{"compound": "ZnRh2SnO6", "space_group": "Pca2_1, #29", "method": "r2SCAN+rVV10", "formation energy [eV atom⁻¹]": -1.37}
{"compound": "Cs5PaF9", "space_group": "Cmc2_1, #36", "method": "r2SCAN meta-GGA", "formation energy [eV atom⁻¹]": -3.38}
{"compound": "Rb3Pm2HoTe6", "space_group": "C2/m, #12", "method": "r2SCAN+rVV10", "formation energy [eV atom⁻¹]": -1.66}
{"compound": "In2Se5", "space_group": "Cc, #9", "method": "DFT-LDA", "remark": "doubtful: it includes the strain energy of another functional's geometry", "formation energy [eV atom⁻¹]": -0.31}
{"compound": "Y3RhNi", "space_group": "P2_1/m, #11", "method": "HSE06 hybrid DFT", "remark": "doubtful: it includes the strain energy of another functional's geometry", "formation energy [eV atom⁻¹]": -0.60}
{"compound": "Al3Ti4Ta2NbO20", "space_group": "C2/m, #12", "method": "r2SCAN meta-GGA", "formation energy [eV atom⁻¹]": -3.22}
{"compound": "Ta3Nb4Co6", "space_group": "R-3m, #166", "method": "r2SCAN meta-GGA", "formation energy [eV atom⁻¹]": -0.11}
{"compound": "TiMoCN", "space_group": "P4/mmm, #123", "method": "r2SCAN meta-GGA", "formation energy [eV atom⁻¹]": -0.77}